Computed values

r²SCAN+rVV10 predicts that GaPTeS3 (space group P1) has a formation energy relative to the convex hull of 74 meV/atom, a cohesive energy Ec of 3.43 eV atom⁻¹, a D_calc of 3.57 g/cc and a formation energy with SOC of -0.373 eV atom⁻¹.

r²SCAN+rVV10 predicts that CsPbYO3 (space group P2_1/m) has an out-of-plane hole effective mass (⊥ ab) of 0.91 mₑ, a b-axis hole effective mass of 3.8 mₑ and a mh* (∥ a) of 4.9 mₑ.

r2SCAN meta-GGA gives TiCoNi2 (space group I4/mmm) a Ti 3d PDOS per atom integrated over occupied states of 3.0, a centroid of the occupied Ti 3d PDOS (EF = 0) of -2.51 eV, a Co 3d PDOS per atom integrated over occupied states of 7.8, a centroid of the occupied Co 3d PDOS (EF = 0) of -2.45 eV, a Ni 3d PDOS per atom integrated over occupied states of 8.8 and a centroid of the occupied Ni 3d PDOS (EF = 0) of -2.25 eV.

HSE06 hybrid DFT gives K3Dy2HoSe6 (space group C2/m) (remark: 4f levels left out) a calculated band gap of 2.71 eV.

r2SCAN meta-GGA gives KNb2O4F2 (space group P3_221) an enthalpy of formation of -2.98 eV atom⁻¹.

r2SCAN meta-GGA predicts that Mg2Pd8In (space group C2/m) has a 400–700 nm absorption cross section per volume of a sphere in water in the small-particle limit of 19 μm²/μm³ and a 700–1350 nm absorption cross section per volume of a sphere in water in the small-particle limit of 4.9 μm²/μm³.

r²SCAN+rVV10 predicts that BaMg2Sb2 (space group I4/mmm) (at 600 K) has a cubic anharmonicity of the forces at classical thermal amplitudes as a percentage of the harmonic term of 29, a four-phonon share of heat-carrying phonon scattering in per cent of 26 and a percentage contribution of tunneling to thermal conductivity of 9.

r2SCAN meta-GGA predicts that KRhGeO4 (space group Imma) has an effective electron mass in the b direction of 1.8 mₑ, an electron mass parallel to the c-axis of 2.0 mₑ and an effective mass of electrons along the crystallographic a axis of 2.6 mₑ.

r2SCAN meta-GGA gives La3Ag2Al9 (space group Immm) a plasma frequency of 2.96 eV, a root-mean-square Fermi velocity of 4.06 ×10⁵ m/s, a ρλ of 24.9 ×10⁻¹⁶ Ω m², a lowest free-carrier plasma energy of 2.61 eV, an ωp,max of 3.14 eV and a resistivity–mean free path product along the best axis of 22.3 ×10⁻¹⁶ Ω m².

r²SCAN with HSE06 band edges gives substitutional N on the O site (N_O) in 3R-CuInO2 (in the growth that favours it most) (remark: further charges may be stable) a charge-state -1 formation energy (EF at the VB maximum) of 4.38 eV.

r²SCAN+rVV10 shifted to the HSE06 gap gives SnGe3S4 (space group Pm) a calculated absorption edge offset above Eg of 0.50 eV, a direct absorption edge (α = 10 μm⁻¹) of 2.42 eV, a direct-transition absorption coefficient α(589 nm) of 2.5 per μm and an ideal PCE at 0.5 μm absorber thickness (direct transitions only) of 17.2 %.

r2SCAN meta-GGA predicts that WRhPt6 (space group I4/mmm) has an avg. Bader charge (W) of 1.44 e, an avg. Bader charge (Rh) of -0.03 e and an avg. Bader charge (Pt) of -0.23 e.